When Y2ScInS6 [R3] is calculated with r2SCAN, the powder SHG coefficient is 7.88 pm/V, the largest nonlinear optical coefficient d with fundamental and second harmonic polarised in the same direction is 11.3 pm/V and the Miller's ratio is 0.046 pm/V.
When 4H-SnSe2 is calculated with r2SCAN, the powder SHG coefficient is 48.8 pm/V, the largest nonlinear optical coefficient d with fundamental and second harmonic polarised in the same direction is 57.9 pm/V and the Miller's ratio is 0.090 pm/V.